Task: estimate the r2SCAN meta-GGA result for Mo2Ni3P in P63/mmc.
Answer: volume of the unit cell 141.8 Å³ and number of formula units Z 2

Q: What does PET-OMat-S (machine-learned potential) give for Ti2CrN in R-3m?
A: The volume of the unit cell (hexagonal axes, Z = 3) is 147.5 Å³.

Q: What does GGA-PBE give for the tantalum manganese aluminum boride Ta3MnAl2B in Fd-3m?
A: The volume of the unit cell is 1625 Å³ and the number of formula units Z is 16.

Task: estimate the GGA-PBEsol result for Hf2TiN3 in R32.
Answer: volume of the unit cell (hexagonal axes) 198.8 Å³ and number of formula units Z 3